crystal  symmetry  functional  result
ReSTe  P-3m1  PBE+D3(BJ)  cell volume V (Z = 2) 118.8 Å³
LiZnAlF<sub>6</sub>  P312  PBEsol  cell volume V (9 atoms) 90.52 Å³
Y<sub>2</sub>S<sub>2</sub>Se  P-3m1  PBE+D3(BJ)  cell volume V 160.5 Å³; number of atoms in the cell 5
PtSi<sub>2</sub>  Fm-3m  AM05  cell volume V 189.5 Å³; number of formula units Z 4
Ni<sub>3</sub>CoAl<sub>6</sub>  P3m1  AM05  cell volume V 134.4 Å³; number of formula units Z 1; volume per atom 13.44 Å³
AlCrGeSe<sub>5</sub>  Cm  r2SCAN+rVV10  cell volume V (32 atoms) 774.4 Å³
valentinite (antimony sesquioxide)  -  r2SCAN+D4  cell volume V 330.2 Å³; number of formula units Z 4; volume per atom 16.51 Å³
SnO2  P3221  PET-OMAD-S (machine-learned potential)  cell volume V 148.3 Å³; number of formula units Z 3
Mg2PbS3  P-3m1  SCAN+rVV10  cell volume V (6 atoms) 121.0 Å³
Li<sub>2</sub>PdAs  F-43m  r2SCAN  cell volume V 220.3 Å³; number of formula units Z 4
wurtzite ZnO  P63mc  CHGNet 0.3.0 (machine-learned potential)  cell volume V 49.60 Å³; number of atoms in the cell 4
Ga<sub>3</sub>PAs<sub>2</sub>  P3m1  PBEsol  cell volume V (6 atoms) 130.8 Å³